{"compound": "tetragonal MnCu", "space_group": "P4/mmm", "system": "using the MnPd cell parameters", "method": "PBEsol+DMFT", "maximum long-time d-shell magnetic moment in the paramagnetic phase [μB]": 3.726, "largest instantaneous d-shell moment m_inst [μB]": 3.830}
{"compound": "cubic MnAgCuAl", "space_group": "F-43m", "system": "+2% isotropic strain within the (001) plane", "method": "PBEsol+DMFT", "maximum long-time d-shell magnetic moment in the paramagnetic phase [μB]": 3.484, "largest instantaneous d-shell moment m_inst [μB]": 3.622}